Computed values

compound	space group	functional	remark	result
AgPd₂La₂	P4/mbm, no. 127	r2SCAN meta-GGA	-	spectral reflectance R(λ) at 450 nm 40 %; spectral reflectance R(λ) at 550 nm 49 %; spectral reflectance R(λ) at 633 nm 55 %; spectral reflectance R(λ) at 650 nm 56 %
Ir₉FeCr₂	P4/mmm, no. 123	r2SCAN meta-GGA	-	chromium site moment 2.14 μB; iron site moment 3.24 μB
C₆H₄BrCu₂N₅	Cc, no. 9	r2SCAN with spin–orbit coupling	The undoped crystal's own electrons and holes change the coefficient by 10 μV/K or more up to 10¹⁸ per cm³ at 900 K, and the second set's often at heavier doping and lower temperature too. Those values hang on the gap, and on giving electrons and holes the same relaxation time. r2SCAN usually makes a gap too narrow	thermoelectric power of the undoped crystal along its lowest-resistivity direction at 600 K -678 μV K⁻¹; thermoelectric power of the undoped crystal along its lowest-resistivity direction at 900 K -679 μV K⁻¹; Seebeck coefficient α without doping (second most conductive axis, T = 600 K) 554 μV K⁻¹
CuPbOSe	P4/nmm, no. 129	r2SCAN meta-GGA	-	smallest eigenvalue of the plasma frequency tensor 0.78 eV; ratio of the two largest principal plasma energies (smaller/larger) 1; solar absorptance of a flat surface 65 %; T_vis (daylight, 200 nm thick film) 13 %; −ε1/ε2 at 555 nm 0.00; reflectivity at 555 nm 15 %